Simulation summary

Zn2Hg2S3Se (P3m1, No. 156) by Stillinger-Weber (force field) => volume of the unit cell (16 atoms) 369.2 Å³, volume per atom 23.08 Å³
Sc2BaSi2O8 (P-3c1, No. 165) by MACE-MPA-0 (machine-learned potential) => volume of the unit cell (Z = 2) 445.3 Å³, volume per atom 17.13 Å³
Al3RhPd2 (P-3m1, No. 164) by DFT-r2SCAN => volume of the unit cell 83.37 Å³, number of formula units Z 1, volume per atom 13.90 Å³
Cu12PtNi (P-1, No. 2) by DFT-r2SCAN => volume of the unit cell (14 atoms) 163.6 Å³
C16H18 (C2/c) by r2SCAN+rVV10 => volume of the unit cell 1080 Å³, number of formula units Z 4
InBiBa2Se5 (Cmc21, No. 36) by vdW-DF3-opt2 => volume of the unit cell 1088 Å³, number of atoms in the cell 36, volume per atom 30.21 Å³
Pb2K2PSb (P3m1, No. 156) by PET-MAD-S 1.6 (machine-learned potential) => volume of the unit cell (6 atoms) 206.9 Å³, volume per atom 34.49 Å³
SnCsBrCl2 perovskite (P4/mmm, No. 123) by PET-MAD-S 1.6 (machine-learned potential) => volume of the unit cell (Z = 1) 180.9 Å³, volume per atom 36.18 Å³
Co3Ni3S8 (R-3m, No. 166) by DFT-r2SCAN => volume of the unit cell (hexagonal axes) 638.4 Å³, number of formula units Z 3
Nb4SiSb2 (I4/mcm, No. 140) by DFT-PBE => volume of the unit cell 539.8 Å³, number of formula units Z 4
ZnMg3Se4 (Pm-3m, No. 221) by PET-OMat-S (machine-learned potential) => volume of the unit cell 164.6 Å³, number of formula units Z 1
WGd2O6 (P212121, No. 19) by DFT-r2SCAN => volume of the unit cell (36 atoms) 484.2 Å³, volume per atom 13.45 Å³